DFT results

- As4Ni7Ti3 in No. 12: r2SCAN shear modulus 73.7 GPa, Young's modulus 195 GPa, Poisson ratio 0.32, density 7.84 g/cm³, hydrostatic bulk modulus 182 GPa, universal anisotropy index 0.08
- H3Mo2Re2 in No. 55: PBEsol shear modulus 203 GPa, Young's modulus 504 GPa